Simulation summary

[DFT (r2SCAN)] γ-CuTi-type TiAg, calculated at 600 K: median speed (heat carriers along the worst direction) = 1.9 km/s, median lifetime (heat carriers along the worst direction) = 4.9 ps